Computed values

DFT-PBEsol run on cubic Hf2MoPd [Fm-3m, #225] finished: near-Fermi-level density of states (DOS, window half-width ≈ 0.2 eV) = 0.401 states/eV per atom, mean Fermi velocity ⟨v_F⟩ = 4.501 10⁵ m/s, Voigt–Reuss–Hill shear modulus = 77.14 GPa, aggregate Young's modulus Y (VRH) = 202.0 GPa, elastic stiffness constant C11 = 285.1 GPa, elastic stiffness constant C12 = 122.3 GPa